DFT results

Sc$_{2}$InAlN$_{4}$ [P4/mmm] was studied in DFT (PBEsol), where its mean electron effective mass equals 0.27 electron masses.
Ga3Al2P4Sb [Imm2] was studied in SCAN, where its mean electron effective mass equals 0.20 electron masses.
BaCa$_{3}$Si$_{10}$O$_{6}$N$_{12}$ [P1] was studied in r2SCAN meta-GGA, where its mean electron effective mass equals 0.93 electron masses.
Within DFT (PBEsol), Sr6As3ICl2 [C2/m] (remark: doubtful) is found to have a mean electron effective mass of 0.42 electron masses.
Within r2SCAN meta-GGA, LiGdOS [P4/nmm] is found to have a mean electron effective mass of 0.54 electron masses.
NaCu$_{3}$ZrTe$_{4}$ [P$\bar{4}$3m] was studied in r²SCAN+rVV10, where its mean electron effective mass equals 1.10 electron masses.
MgZn2P2 [P-3m1] was studied in r2SCAN meta-GGA, where its mean electron effective mass equals 0.24 electron masses.
SnNb$_{3}$(PO$_{4}$)$_{6}$ [R3] was studied in r2SCAN meta-GGA, where its mean electron effective mass equals 4.10 electron masses.
Within r²SCAN+rVV10, DyI$_{2}$Cl [C2/m] is found to have a mean electron effective mass of 1.40 electron masses.
CsGaAsH [P3m1] was studied in DFT (PBEsol), where its mean electron effective mass equals 0.08 electron masses.
Within r2SCAN meta-GGA, BaAu2SnS4 [I222] is found to have a mean electron effective mass of 0.41 electron masses.
InGaAlTe$_{3}$ [Cm] (+2.4% biaxial (001) strain at constant perpendicular cell length) was studied in rev-vdW-DF2, where its mean electron effective mass equals 0.22 electron masses.